{"formula": "MnRuPdAl", "sg": "F-43m", "xc": "r²SCAN + spin-orbit coupling", "Ru orbital magnetic moment (spin quantization axis along [1 −1 1]) [μB]": 0.028, "Pd orbital magnetic moment (spin quantization axis along [1 −1 1]) [μB]": 0.005, "Ru orbital magnetic moment (spin quantization axis along [110]) [μB]": 0.011, "Pd orbital magnetic moment (spin quantization axis along [110]) [μB]": 0.006}
{"formula": "V2MoAl", "sg": "P4/mmm", "xc": "r²SCAN + spin-orbit coupling", "orbital moment per V atom (M ∥ c) [μB]": -0.025, "m_orb(V) for M ∥ a [μB]": -0.019}
{"formula": "Hf2Mn2In", "sg": "Cmmm", "xc": "r²SCAN + spin-orbit coupling", "μ_orb of Mn (spins ∥ b) [μB]": -0.022, "m_orb(Mn) for M ∥ a [μB]": -0.015}
{"formula": "Mn3NiRh12", "sg": "P4/mmm", "xc": "r²SCAN + spin-orbit coupling", "orbital moment per Ni atom (M ∥ c) [μB]": 0.044, "m_orb(Ni) for M ∥ a [μB]": 0.043}
{"formula": "CrNiB3", "sg": "Cmcm", "xc": "r²SCAN + spin-orbit coupling", "orbital moment per Cr atom (M ∥ c) [μB]": -0.017, "orbital moment per Ni atom (M ∥ c) [μB]": 0.007, "m_orb(Ni) for M ∥ a [μB]": 0.005}
{"formula": "ScIn2VO6", "sg": "R3", "xc": "r²SCAN + spin-orbit coupling", "local orbital moment on V with [−0.08 −0.03 1] as the spin quantisation axis [μB]": -0.027}
{"formula": "SrAg2FeF8", "sg": "P2/m", "xc": "r²SCAN + spin-orbit coupling", "μ_orb of Ag (spins ∥ b) [μB]": 0.039, "μ_orb of Fe (spins ∥ b) [μB]": 0.008, "local orbital moment on Ag with [−0.13 0 1] as the spin quantisation axis [μB]": 0.056, "local orbital moment on Fe with [−0.13 0 1] as the spin quantisation axis [μB]": 0.008}
{"formula": "Hf2ZrFe", "sg": "Cmcm", "xc": "r²SCAN + spin-orbit coupling", "m_orb(Hf) for M ∥ a [μB]": -0.010, "m_orb(Fe) for M ∥ a [μB]": 0.030, "orbital moment per Zr atom (M ∥ c) [μB]": -0.003, "orbital moment per Fe atom (M ∥ c) [μB]": 0.027}
{"formula": "Na8VP4", "sg": "Fd-3m", "xc": "r²SCAN + spin-orbit coupling", "m_orb(V) for M ∥ a [μB]": -0.024}
{"formula": "Hf3Fe4P4", "sg": "Immm", "xc": "r²SCAN + spin-orbit coupling", "orbital moment per Fe atom (M ∥ c) [μB]": 0.061}
{"formula": "CoNi3Rh3", "sg": "P63/m", "xc": "r²SCAN + spin-orbit coupling", "orbital moment per Co atom (M ∥ c) [μB]": 0.090, "orbital moment per Ni atom (M ∥ c) [μB]": 0.056, "m_orb(Ni) for M ∥ a [μB]": 0.056}
{"formula": "cubic perovskite SrMnO3", "xc": "r²SCAN + spin-orbit coupling", "m_orb(Mn) for M ∥ a [μB]": -0.018}
{"formula": "Fe5Ni2Ir", "sg": "I4/mmm", "xc": "r²SCAN + spin-orbit coupling", "orbital moment per Ni atom (M ∥ c) [μB]": 0.061, "m_orb(Ni) for M ∥ a [μB]": 0.051}
{"formula": "GaCr3VTe8", "sg": "R3m", "xc": "r²SCAN + spin-orbit coupling", "orbital moment per V atom (M ∥ c) [μB]": -0.035, "m_orb(V) for M ∥ a [μB]": -0.028}
{"formula": "CuPd2O5", "sg": "C2/c", "xc": "r²SCAN + spin-orbit coupling", "local orbital moment on Cu with [−0.89 0 1] as the spin quantisation axis [μB]": 0.023, "local orbital moment on Pd with [−0.89 0 1] as the spin quantisation axis [μB]": -0.006, "μ_orb of Cu (spins ∥ b) [μB]": 0.033, "μ_orb of Pd (spins ∥ b) [μB]": -0.001}
{"formula": "Y2FeAgC", "sg": "P4/mmm", "xc": "r²SCAN + spin-orbit coupling", "orbital moment per Fe atom (M ∥ c) [μB]": 0.051, "m_orb(Ag) for M ∥ a [μB]": -0.001}